Computed values

(110) ordered AgCl0.5Br0.5 surface (#122), slab thickness = 10.6 Å | r²SCAN | surface electron affinity χ 4.62 eV
cubic BaZrO3 (Pm-3m), interstitial Zr | HSE (remark: further charges may be stable) | (0/+2) CTL above the VBM 4.03 eV | (0/+2) CTL below the CBM 0.66 eV
Ba12GaSi3S20 (Pm) | r²SCAN+rVV10 | ratio of bulk to shear moduli (K/G) 1.91 | longitudinal sound velocity 4.31 km/s | shear-wave speed c_s 2.39 km/s | average elastic wave velocity v_m 2.66 km/s | θ_D 265 K | minimal lattice thermal conductivity (k_min) 0.56 W/m-K
Na2CuAsS4 (I-4) | r²SCAN | energy above the ground-state hull 28 meV per atom | cohesion energy 3.28 eV/atom | density ρ 2.93 g/cc
film of tetragonal Ga2AsP(001) [zincblende (100)] on β-In2S3(001) | r²SCAN+rVV10 | work per unit area to separate the interface into two free surfaces 1.50 J m-2 | shortest interatomic distance across the interface 2.26 angstrom | potential step due to the interface dipole -1.04 eV
Ag2Cd4Na (#139) | r²SCAN | interband contribution to ε_2 at 3 eV 5.5 | interband contribution to ε_2 at 5 eV 2.0
RbTmP4O12 (P21/c), Tm on Rb's site | r²SCAN with HSE06 band edges (remark: further charges may be stable) | number of unpaired spins in the +2 charge state (4f electrons not counted) 0.00 | number of unpaired spins in the +1 charge state (4f electrons not counted) 1 | number of unpaired spins in the 0 charge state (4f electrons not counted) 0.00
ordered Ba0.25Sr0.75 (#10) | r²SCAN | average volume per atom 59.2 Å³/atom
O7TaY3 (#63) | r²SCAN | shear elastic modulus 97.0 GPa | tensile modulus 245 GPa | Poisson ratio 0.26 | density ρ 6.41 g/cc | bulk modulus (K) 172 GPa | universal elastic anisotropy index 0.06
Al4La3Ni4 (#217) | r²SCAN | plasma energy ħω_p 2.46 eV | RMS Fermi velocity 2.93 ×10⁵ m/s | product of electrical resistivity ρ and carrier mean free path λ 26.2 ×10⁻¹⁶ Ω m² | current spin polarisation P 48 %
Ag4Ba3In4 (#71) | r²SCAN | Ba 5d contribution to N(E_F) in states per eV per Ba atom 0.78 | Ag 4d contribution to N(E_F) in states per eV per Ag atom 0.059 | In 5s contribution to N(E_F) in states per eV per In atom 0.056 | In 5p contribution to N(E_F) in states per eV per In atom 1.03
BiInSn2 (#59) | G0W0 from r²SCAN | inelastic lifetime τ of 2 eV electrons in the G0W0 approximation 10.2 fs | electron IMFP at 2 eV (G0W0) 13.5 nm | electron IMFP at 5 eV (G0W0) 3.0 nm | G0W0 hole lifetime at 2 eV 8.3 fs | inelastic mean free path (IMFP) of 2 eV holes from G₀W₀ 7.5 nm
Mo2Ta3 (#139) | r²SCAN | ρλ product along the least favorable axis 9.53 ×10⁻¹⁶ Ω m²
Ag8Si (#139) | vdW-DF (remark: doubtful: the k-mesh, or the interpolation on it, may be too coarse) | average DOS within approximately ±0.2 eV of the Fermi level 0.253 states/eV per atom
AgNi2Ti2 (#127) | r²SCAN | bare intraband plasma frequency ħω_p 3.35 eV | minimum Drude plasma frequency over polarization directions 3.06 eV | first (lowest) plasmon energy 11.65 eV | solar-weighted absorptance of an optically thick sample 44 % | visible light transmittance of a 10 nm film 19 % | spectral width of the hyperbolic regime 0.00 eV
N4ScZr4 (#87) | r²SCAN | magnitude of the Zr quadrupole coupling constant 7.83 MHz | frequency of the uppermost Zr NQR line 2.35 MHz | V_zz at the N nucleus -0.69 ×10²¹ V/m² | electric field gradient asymmetry η at the nitrogen nucleus 0.78 | magnitude of the N quadrupole coupling constant 0.341 MHz | frequency of the uppermost N NQR line 0.322 MHz